r2SCAN with HSE06 band edges run on CaIrO3-type MgGeO₃, O interstitial (Oᵢ) finished: E_ZPL (electron capture, initial charge +1) = 3.27 eV, structural relaxation energy after a defect of charge +1 captures an electron = 1.14 eV, luminescence peak if a centre of charge +1 captures an electron radiatively = 2.13 eV, full width at half maximum of the emission band at room temperature for electron capture at charge +1 = 0.82 eV
r2SCAN run on antifluorite Rb2Se (Fm-3m) finished: ΔE (rutile) = 113 meV atom⁻¹
r2SCAN run on Co₂KAs₂ (I4/mmm) finished: ε″ (interband, 3 eV) = 7.0, ε″ (interband, 5 eV) = 6.8
HSE06 run on VCoRb₂S₄ (Fddd) finished: calculated bandgap energy = 1.73 eV
r2SCAN run on Pd₃ZrMg₂ (P4/mmm) finished: D(E_F) = 0.45 per eV per atom
r2SCAN run on Hf5S8Se2, neutral Se-on-S antisite (site 2 of 4) in a sheet, 30-atom cell finished: valence band maximum below the vacuum level = 6.37 eV
r2SCAN run on Ni₈BaP₄ (I4/m) finished: CIELAB lightness L* = 76, CIE 1976 a* coordinate = 2, CIELAB b* (+ yellow, − blue) = 2, CIELAB chroma C* = 3
r2SCAN+rVV10 run on AgBi2GeTe4 (P2/m) finished: Te 5p partial density of states at the Fermi level per eV per Te atom = 0.16
HSE06+SOC run on In₂BaSe₂S₂ (Cccm), n-type carriers finished: thermopower S with 1e+18 carriers/cm³ at 600 K = -476 μV K⁻¹, thermopower S with 1e+19 carriers/cm³ at 600 K = -289 μV K⁻¹, thermopower S with 1e+20 carriers/cm³ at 600 K = -161 μV K⁻¹
r2SCAN run on A15 Mo3Si (Pm-3n) finished: ρ = 8.97 g/cm^3, formation energy ΔE_cp relative to the most competing phases = -60 meV atom⁻¹, DOS at the Fermi level = 0.44 per eV per atom [lab value: density 8.97 g/cm³ (A15, X-ray)]
r2SCAN+rVV10 run on C2H5KN3O3PS2 (P-1) finished: pressure coefficient of the band gap dE_g/dP = -11.3 meV/GPa, calculated band gap volume deformation potential = 0.16 eV, calculated derivative of the smallest direct gap with respect to ln V = 0.61 eV, bulk modulus B = 13.9 GPa
HSE06 run on Zr₂HfCN₂(110) slab (I4/mmm), 9.1 Å slab finished: calculated bandgap energy = 0.00 eV
r2SCAN run on Pt₂La₃Si₄ (C2/m), neutral Si interstitial (Siᵢ), 27 atoms/cell finished: maximum host-atom displacement = 0.851 Å
r2SCAN run on CuCo₇Ta₃Ti (P3m1) finished: net magnetic moment μ = 0.72 μB/atom
r2SCAN run on AlAgLi₂ (F-43m) finished: λ = 0.37, relative contribution of the three lowest phonon branches to λ = 33 %, superconducting critical temperature T_c = 0.17 K, superconducting critical temperature T_c (anisotropic calculation) = 0.18 K, McMillan T_c = 0.21 K, Allen-Dynes superconducting critical temperature = 0.22 K
r2SCAN run on MgB₂S₄O₁₆ (C2/c) finished: magnitude of e²qQ/h at the B site = 0.363 MHz, highest NQR transition frequency for B = 0.187 MHz